Within r2SCAN+rVV10, Bi4Po3Se3 (Cm) is found to have an E_f of -0.3 eV atom⁻¹.

monoclinic Fe2O5P (C2/c) was studied in hybrid DFT (HSE06), where its E_f equals -2.1 eV atom⁻¹.

Within r2SCAN+rVV10, orthorhombic Br6Hg3U (Pnnm) is found to have an E_f of -0.9 eV atom⁻¹.

tetragonal La4N4OSr (I4/m) was studied in hybrid DFT (HSE06), where its E_f equals -1.6 eV atom⁻¹.